With HSE06, we obtain for Y3Sb2As (P-3m1, #164) a calculated band gap with SOC of 0.00 eV. With HSE06, we obtain for Rb2NbI4Br2 (C2/m, #12) a largest magnitude of the magnetisation integrated over one Nb-centred atomic sphere of 0.69 μ_B. Calculations on the O-Al pair (O(i)–Al(La)) in hexagonal La2O3 with r2SCAN yield a metastable ε(0/-1) − Ev of 1.55 eV and a metastable ε(-1/-2) − Ev of 0.89 eV. With rVV10, we obtain for AlSnSe3 (P-31m, #162) (using the InSnSe3 cell parameters) an electronic DOS in a window of about ±0.2 eV centered on the Fermi energy of 0.128 states/eV per atom. Calculations on BaSr2Y6O12 (P-6, #174) (calculated at 600 K) with r2SCAN yield a lattice component of thermal conductivity (κl) of 1.8 W/mK, a κ_lat without phonon-isotope scattering of 1.8 W/mK, a lattice thermal conductivity of a polycrystal with 100 nm grains of 1.6 W/mK, a thermal diffusivity due to phonons of 0.67 mm²/s, a CV/V of 2.63 MJ/(m³ K) and an anharmonic phonon linewidth as a percentage of phonon frequency (weighted by heat capacity) of 7.6. With r²SCAN+rVV10, we obtain for amorphous Hf60Sr35Sc5 oxide (remark: a learned potential made the glass) a phonon heat capacity Cv(500 K) in the harmonic approximation of 0.359 J g⁻¹ K⁻¹ and a phonon heat capacity Cv(600 K) in the harmonic approximation of 0.369 J g⁻¹ K⁻¹. With r²SCAN+rVV10, we obtain for YAgTeSe (Cmm2, #35) an energy above the hull (EAH) of 48 meV atom⁻¹, a cohesive energy of the solid of 4.43 eV per atom, a volumetric mass density of 6.30 g/cm^3 and a formation enthalpy with spin-orbit coupling of -1.241 eV per atom. With r2SCAN, we obtain for La8Ge5Se (I-4, #82) a number of electrons in occupied 5d states per La atom of 2.0, an occupied La 5d band center relative to the Fermi level of -2.07 eV, a number of electrons in occupied 4f states per La atom of 0.1, an occupied La 4f band center relative to the Fermi level of -1.44 eV, a number of electrons in occupied 4s states per Ge atom of 1.4 and an occupied Ge 4s band center relative to the Fermi level of -7.83 eV. With r2SCAN, we obtain for LiAc2TcO6 (P2_1/c, #14) a number of electrons in occupied 2p states per O atom of 4.8 and a mean energy of the filled oxygen 2p states measured from the valence band edge of -3.45 eV. Calculations on C8H8ClNO (Cc, #9) with r²SCAN+rVV10 yield an absolute value of the nuclear quadrupole coupling constant of nitrogen of 3.15 MHz, a highest N NQR frequency of 2.78 MHz, a main component Vzz of the EFG tensor at Cl of 36.4 ×10²¹ V/m², an asymmetry parameter η of the Cl EFG tensor of 0.02, an absolute value of the nuclear quadrupole coupling constant of chlorine of 71.9 MHz and a highest Cl NQR frequency of 36.0 MHz. With r2SCAN, we obtain for Nb8Ga (Fmmm, #69) a shear modulus of 48.2 GPa, an elastic modulus of 132 GPa, a negative ratio of transverse to axial strain of 0.37, a volumetric mass density of 8.46 g/cm^3, a bulk modulus −V(∂P/∂V) of 173 GPa and a universal anisotropy factor AU of 0.12. Calculations on an Ag atom occupying a Cu lattice site in SrCu4As2 (P4_2/mnm, #136) (1 in every 16 substituted) with r²SCAN+D3(BJ) yield a substitutional energy of 0.1 eV.